DFT results

rVV10 run on Ti2SSe3 in Pm, No. 6 finished: shortest distance from Se to its first shell of neighbours = 2.572 Å, longest distance from Se to its first shell of neighbours = 2.605 Å